Simulation summary

orthorhombic ScVB₃ (Cmcm) by r2SCAN meta-GGA -> Fermi-level DOS projected onto Sc 3d orbitals (per eV per Sc atom) 0.53, Fermi-level DOS projected onto V 3d orbitals (per eV per V atom) 1.02, Fermi-level DOS projected onto B 2p orbitals (per eV per B atom) 0.096
rhombohedral SrZr₄(PO₄)₆ (R3̄), V_{Sr} by r2SCAN with HSE06 band edges (remark: further charges may be stable) -> emission linewidth at 300 K for electron capture by the -1 charge state 0.86 eV
monoclinic AuS (C2/m), temperature: 600, bands: hse06, carriers: holes, doping: 19 by phonons at Γ and the response to a field (r2SCAN+rVV10) -> relative permittivity ε_r (static, AMSET input) 11.7, effective polar optical phonon energy 32 meV
monoclinic Na₂MnTiS₄ (P2/m) by r2SCAN meta-GGA -> theoretical electronic band gap 0.00 eV
tetragonal FePdNi₂N (P4/mmm), Mn_{Fe}, 1 out of 6 by DFT (PBEsol) -> ΔE_sub -0.28 eV
orthorhombic La₂AlSn₂ (Immm) by r2SCAN meta-GGA -> L* (CIELAB colour) 78, CIELAB a* 0.00, b* (CIELAB color) 1, C*_ab 1
β-Si₃N₄ (P6₃/m), Mgᵢ by HSE06 hybrid DFT (remark: further charges may be stable) -> ZPL for capture of a valence-band hole (initial charge state +1) 4.17 eV, relaxation energy for hole capture in charge state +1 0.89 eV, average vibrational quantum for hole capture by a center of charge +1 74 meV, lower-bound estimate of the Huang–Rhys parameter S for hole trapping in charge state +1 12.0, classical activation energy for non-radiative capture of a hole by the defect with charge +1 3.02 eV, peak photon energy emitted if hole capture by the +1 charge state is radiative 3.28 eV
Mn2O3Br (Pnma) by r2SCAN+U -> largest local spin moment inside an integration sphere 3.39 μB, mean spin splitting ⟨ΔE_s⟩ of the filled bands (topmost 1 eV) 0.019 eV, average spin splitting in the lowest 1 eV of unoccupied states 0.024 eV, altermagnetic stabilisation energy, min E_other − min E_AM 6.6 meV per magnetic atom
NaClO4·2H2O (P-1) by r2SCAN+rVV10 -> monolayer electron affinity 1.67 eV, single-layer thickness (outermost atoms, center to center) 5.55 angstrom, center-to-center distance between adjacent layers in the bulk 6.63 angstrom, closest interlayer contact distance 1.87 angstrom
SrTiNi2 (P4/mmm) by r2SCAN meta-GGA -> small-sphere absorption in water over the 400–700 nm range 18 μm²/μm³, small-sphere absorption in water over the 700–1350 nm range 5.3 μm²/μm³
triclinic Te₃SO₁₂ (P1̄) by r2SCAN+D4 -> formation energy per atom -1.02 eV per atom
monoclinic Pb₂CdO₂Br₂ (C2/m) by r2SCAN+rVV10 -> hole density-of-states effective mass 1.2 m_e, N_v at 300 K 3.2e+19 per cm³, VB1–VB2 splitting 0.69 eV
CaTiO₃(010) (Pnma) covered by Bi(0001) (R3̄m) by r2SCAN+rVV10 (remark: this method failed a lab check: work of separation) -> ideal work of separation (W_sep) 0.39 J/m²
orthorhombic TaNi₂TeSe (Pnma) by r2SCAN+rVV10 -> formation energy per atom -0.51 eV per atom
monoclinic Ta₅Nb₄Ni₂₈(203) surface (C2/m), without spin polarization by r2SCAN meta-GGA -> E_vac − E_F 4.17 eV
infinite-layer BaCuO₂, N_{O}, 1 out of 16 by r2SCAN meta-GGA -> ΔE_sub 4.63 eV